Calculated properties

Calculations on Ba$_2$Bi$_3$ [Immm] with DFT-PBEsol yield an e-ph-limited resistivity at room temperature, minimised over current direction of 40.75 μΩ·cm, an electrical resistivity anisotropy ratio (max/min) of 11.69, an electron-phonon resistivity at 77 K in the Ziman approximation of 19.90 μΩ·cm, a phonon-limited temperature coefficient of resistivity α (300 K) of 0.337 % per K, a τ$_{Drude}$(300 K) of 4.4 fs and a Drude plasma frequency ω$_p$ from PBEsol of 3.65 eV.

Calculations on PtAu [P4/nmm] with DFT (r2SCAN) yield an e-ph-limited resistivity at room temperature, minimised over current direction of 9.32 μΩ·cm, an electrical resistivity anisotropy ratio (max/min) of 1.30, a phonon-limited resistivity at 77 K from the Ziman formula (r2SCAN) of 2.07 μΩ·cm, a phonon-limited temperature coefficient of resistivity α (r2SCAN, 300 K) of 0.345 % per K, a r2SCAN Drude scattering time τ at room temperature of 13.4 fs and a Drude plasma frequency calculated with r2SCAN of 6.02 eV.

With DFT-PBEsol, we obtain for LuRh$_3$ [Pm$\bar{3}$m] an e-ph-limited resistivity at room temperature, minimised over current direction of 15.71 μΩ·cm, an electrical resistivity anisotropy ratio (max/min) of 1.00, an electron-phonon resistivity at 77 K in the Ziman approximation of 2.69 μΩ·cm, a phonon-limited temperature coefficient of resistivity α (300 K) of 0.35 % per K, a τ$_{Drude}$(300 K) of 9.2 fs and a Drude plasma frequency ω$_p$ from PBEsol of 5.83 eV.

Calculations on CaBeAl$_3$ [I4mm] with DFT-PBEsol yield an e-ph-limited resistivity at room temperature, minimised over current direction of 6.92 μΩ·cm, an electrical resistivity anisotropy ratio (max/min) of 4.44, an electron-phonon resistivity at 77 K in the Ziman approximation of 0.80 μΩ·cm, a phonon-limited temperature coefficient of resistivity α (300 K) of 0.417 % per K, a τ$_{Drude}$(300 K) of 24.0 fs and a Drude plasma frequency ω$_p$ from PBEsol of 4.68 eV.

Calculations on CaNi$_3$Ga$_2$ [P6/mmm] with DFT (r2SCAN) yield an e-ph-limited resistivity at room temperature, minimised over current direction of 4.59 μΩ·cm, an electrical resistivity anisotropy ratio (max/min) of 7.81, a phonon-limited resistivity at 77 K from the Ziman formula (r2SCAN) of 1.89 μΩ·cm, a phonon-limited temperature coefficient of resistivity α (r2SCAN, 300 K) of 0.36 % per K, a r2SCAN Drude scattering time τ at room temperature of 18.6 fs and a Drude plasma frequency calculated with r2SCAN of 4.90 eV.

Calculations on Ca$_2$MgAg$_3$ [R$\bar{3}$m] with DFT-PBEsol yield an e-ph-limited resistivity at room temperature, minimised over current direction of 9.11 μΩ·cm, an electrical resistivity anisotropy ratio (max/min) of 1.17, an electron-phonon resistivity at 77 K in the Ziman approximation of 1.94 μΩ·cm, a phonon-limited temperature coefficient of resistivity α (300 K) of 0.35 % per K, a τ$_{Drude}$(300 K) of 16.5 fs and a Drude plasma frequency ω$_p$ from PBEsol of 5.42 eV.

With DFT-PBEsol, we obtain for ScAuSi [P$\bar{6}$m2] an e-ph-limited resistivity at room temperature, minimised over current direction of 39.45 μΩ·cm, an electrical resistivity anisotropy ratio (max/min) of 3.05 and a resistivity of a square wire of width 8 nm at room temperature of 160.0 μΩ·cm.

Calculations on NbSiAs [P4/nmm] with DFT-PBEsol yield an e-ph-limited resistivity at room temperature, minimised over current direction of 35.07 μΩ·cm, an electrical resistivity anisotropy ratio (max/min) of 1.38, an electron-phonon resistivity at 77 K in the Ziman approximation of 4.94 μΩ·cm, a phonon-limited temperature coefficient of resistivity α (300 K) of 0.38 % per K, a τ$_{Drude}$(300 K) of 27.8 fs and a Drude plasma frequency ω$_p$ from PBEsol of 2.13 eV.

Calculations on Mg$_2$In [P$\bar{6}$2m] with DFT-PBEsol yield an e-ph-limited resistivity at room temperature, minimised over current direction of 9.99 μΩ·cm, an electrical resistivity anisotropy ratio (max/min) of 1.39, an electron-phonon resistivity at 77 K in the Ziman approximation of 2.43 μΩ·cm, a phonon-limited temperature coefficient of resistivity α (300 K) of 0.35 % per K, a τ$_{Drude}$(300 K) of 10.0 fs and a Drude plasma frequency ω$_p$ from PBEsol of 6.30 eV.

With DFT-PBEsol, we obtain for Heusler YMgZn$_2$ an e-ph-limited resistivity at room temperature, minimised over current direction of 11.69 μΩ·cm, an electrical resistivity anisotropy ratio (max/min) of 1.00, an electron-phonon resistivity at 77 K in the Ziman approximation of 2.06 μΩ·cm, a phonon-limited temperature coefficient of resistivity α (300 K) of 0.36 % per K, a τ$_{Drude}$(300 K) of 13.8 fs and a Drude plasma frequency ω$_p$ from PBEsol of 5.51 eV.

Calculations on Li$_3$PdH$_3$ [P4/nmm] with DFT (r2SCAN) yield an e-ph-limited resistivity at room temperature, minimised over current direction of 10.10 μΩ·cm.

With DFT-PBEsol, we obtain for MnCoAl$_2$ [P4/mmm] an e-ph-limited resistivity at room temperature, minimised over current direction of 9.05 μΩ·cm, an average transport spin polarization P (phonon scattering only) of 42 %, a magnitude of the average transport spin polarization (electron–phonon scattering only) of 42 % and a maximum spin polarization of the phonon-limited current over all directions of 47 %.

With DFT-PBEsol, we obtain for full-Heusler Rh$_2$MnGe an e-ph-limited resistivity at room temperature, minimised over current direction of 23.58 μΩ·cm, an average transport spin polarization P (phonon scattering only) of 47 %, a magnitude of the average transport spin polarization (electron–phonon scattering only) of 47 % and a maximum spin polarization of the phonon-limited current over all directions of 47 %.

Calculations on BaCd$_2$GeSi [I4mm] with DFT-PBEsol yield an e-ph-limited resistivity at room temperature, minimised over current direction of 33.55 μΩ·cm, an electrical resistivity anisotropy ratio (max/min) of 1.10, an electron-phonon resistivity at 77 K in the Ziman approximation of 6.82 μΩ·cm, a phonon-limited temperature coefficient of resistivity α (300 K) of 0.35 % per K, a τ$_{Drude}$(300 K) of 11.7 fs and a Drude plasma frequency ω$_p$ from PBEsol of 3.47 eV.

Calculations on La$_2$MgCu$_2$ [Cmmm] with DFT (r2SCAN) yield an e-ph-limited resistivity at room temperature, minimised over current direction of 47.35 μΩ·cm, an electrical resistivity anisotropy ratio (max/min) of 1.36, a phonon-limited resistivity at 77 K from the Ziman formula (r2SCAN) of 12.03 μΩ·cm, a phonon-limited temperature coefficient of resistivity α (r2SCAN, 300 K) of 0.344 % per K, a r2SCAN Drude scattering time τ at room temperature of 7.3 fs and a Drude plasma frequency calculated with r2SCAN of 3.43 eV.

With DFT-PBEsol, we obtain for Ni$_2$AlSi$_3$ [P$\bar{4}$m2] an e-ph-limited resistivity at room temperature, minimised over current direction of 5.83 μΩ·cm, an electrical resistivity anisotropy ratio (max/min) of 1.04, an electron-phonon resistivity at 77 K in the Ziman approximation of 0.51 μΩ·cm, a phonon-limited temperature coefficient of resistivity α (300 K) of 0.42 % per K, a τ$_{Drude}$(300 K) of 22.9 fs and a Drude plasma frequency ω$_p$ from PBEsol of 6.01 eV.

With DFT-PBEsol, we obtain for Sr2MgPt2 [Immm] an e-ph-limited resistivity at room temperature, minimised over current direction of 9.93 μΩ·cm, an electrical resistivity anisotropy ratio (max/min) of 1.78, an electron-phonon resistivity at 77 K in the Ziman approximation of 2.38 μΩ·cm, a phonon-limited temperature coefficient of resistivity α (300 K) of 0.35 % per K, a τ$_{Drude}$(300 K) of 20.2 fs and a Drude plasma frequency ω$_p$ from PBEsol of 4.53 eV.

Calculations on PdAu [R$\bar{3}$m] with DFT (r2SCAN) yield an e-ph-limited resistivity at room temperature, minimised over current direction of 3.40 μΩ·cm.

With DFT-PBEsol, we obtain for HfGeTe [P4/nmm] an e-ph-limited resistivity at room temperature, minimised over current direction of 17.80 μΩ·cm, an electrical resistivity anisotropy ratio (max/min) of 5.79 and a resistivity of a square wire of width 8 nm at room temperature of 60.1 μΩ·cm.

Calculations on rock-salt VC with DFT-PBEsol yield an e-ph-limited resistivity at room temperature, minimised over current direction of 28.05 μΩ·cm, an electrical resistivity anisotropy ratio (max/min) of 1.00 and a resistivity of a square wire of width 8 nm at room temperature of 33.5 μΩ·cm.

Calculations on LaIr$_2$Sn$_2$ [I4/mmm] with DFT-PBEsol yield an e-ph-limited resistivity at room temperature, minimised over current direction of 18.69 μΩ·cm, an electrical resistivity anisotropy ratio (max/min) of 3.10 and a resistivity of a square wire of width 8 nm at room temperature of 28.5 μΩ·cm.